Compound; Space group; Functional; Result
MgY3C; Pm-3m; PET-OMAD-S (machine-learned potential); "unit cell volume (5 atoms) 118.9 Å³; volume per atom 23.77 Å³"
BaAuAs; P-6m2, no. 187; rSCAN; "unit cell volume 83.56 Å³; number of formula units Z 1"
Tl2ReF6; P-3m1, no. 164; DFT (r2SCAN); "unit-cell volume 149.5 Å³; number of formula units Z 1"
TaNbPt2Pd8; C2/m, no. 12; PET-OMat-S (machine-learned potential); "volume of the unit cell 375.2 Å³; number of formula units Z 2; volume per atom 15.63 Å³"
Hf2Zr3Ti5Zn10; I4mm, no. 107; DFT-PBEsol; volume of the unit cell (40 atoms) 651.4 Å³
Zr2Si; I4/mcm, no. 140; BLYP; unit cell volume (Z = 4) 243.3 Å³
AuInGa; P4/nmm; DFT (r2SCAN); "unit cell volume 127.7 Å³; number of atoms in the cell 6"
AsRuO3; R3m, no. 160; DFT (r2SCAN); "cell volume V (hexagonal axes, 15 atoms) 199.4 Å³; volume per atom 13.30 Å³"